Calculated properties

Q: What does EV93 give for Al2GaInP4 (space group No. 38)?
A: The calculated smallest direct gap is 1.815 eV.

Task: estimate the HSE06 hybrid DFT result for TiCs2F2I4 (space group No. 12).
Answer: calculated smallest direct gap 1.973 eV and median energy of the optical transitions 7.774 eV

Q: What does rMGGAC give for NbAlO4 (space group No. 216) (at 2 GPa)?
A: The calculated smallest direct gap is 5.901 eV.

Task: estimate the CAM-B3LYP result for Mg3Cd3S2Se4 (space group No. 156) (-1% [11-20] uniaxial strain).
Answer: calculated smallest direct gap 4.847 eV

Task: estimate the OFR2 result for Zn3HgCd2S6 (space group No. 156).
Answer: calculated smallest direct gap 0.911 eV

Q: What does HSE06+D3 give for C2HgN2Se2 (space group P21/c) (-2% uniaxial strain along [010])?
A: The calculated smallest direct gap is 3.375 eV, the energy relative to the unstrained cell is 0.423 meV/atom and the uniaxial stress, positive in tension is -0.219 GPa.

Q: What does LAK give for Ag2C2N2TeSe (space group No. 156)?
A: The calculated smallest direct gap is 1.434 eV.

Task: estimate the PBEsol+D3(BJ) result for Zn2GeTe4 (space group I-42m).
Answer: calculated smallest direct gap 1.012 eV

Task: estimate the DFT (PBEsol) result for NbBiCa2O6 (space group No. 12).
Answer: calculated smallest direct gap 2.046 eV

Task: estimate the HSE06 hybrid DFT result for CsLuO2 (space group P63/mmc) (on the lattice of RbLuO2).
Answer: calculated smallest direct gap 4.497 eV

Q: What does DD-r²SCANH give for LaBiO2Cl2 (space group P4mm)?
A: The calculated smallest direct gap is 4.433 eV.

Task: estimate the evGW@r²SCAN result for YHBrI (space group P63mc) (at 1 GPa).
Answer: calculated smallest direct gap 5.498 eV

Task: estimate the r²SCANh result for C12H14N4O2 (space group No. 14) (at 6 GPa).
Answer: calculated smallest direct gap 4.032 eV

Task: estimate the LAK result for AgZn2GaO4 (space group I-42m).
Answer: calculated smallest direct gap 0.954 eV

Q: What does HSE06 hybrid DFT give for BiAgOTe (space group No. 129)?
A: The calculated smallest direct gap is 0.939 eV.

Task: estimate the rev-vdW-DF2 result for ZrHfO4 (space group No. 31).
Answer: calculated smallest direct gap 3.139 eV

Task: estimate the DD-PBE0 result for HgPdCs2Br6 (space group No. 139) (-1% [100] uniaxial strain).
Answer: calculated smallest direct gap 2.497 eV

Task: estimate the HSE12 result for SnSi7 (space group No. 25) (at 0.5 GPa).
Answer: calculated smallest direct gap 1.142 eV

Task: estimate the r2SCAN meta-GGA result for Ag3SbO4 (space group No. 15) (remark: doubtful: the gap is so narrow that the bands may be crossed or inverted).
Answer: calculated smallest direct gap 0.285 eV

Task: estimate the WC result for RbSc5Te8 (space group C2/m) (+2% uniaxial strain along [100]).
Answer: calculated smallest direct gap 0.531 eV

Task: estimate the DFT (PBEsol) result for Cd2Mg2S2SeTe (space group No. 38).
Answer: calculated smallest direct gap 1.038 eV

Task: estimate the HISS result for La2CuBiS5 (space group Ima2).
Answer: calculated smallest direct gap 2.795 eV and hole mass (harmonic mean over directions) 1.566 m_e

Q: What does HSE06 hybrid DFT give for AlInCu2Se4 (space group No. 121)?
A: The calculated smallest direct gap is 1.204 eV and the hole mass (harmonic mean over directions) is 0.332 m_e.

Task: estimate the HSE06 hybrid DFT result for ZnCd6MgS8 (space group No. 111) (at 2 GPa).
Answer: calculated smallest direct gap 2.612 eV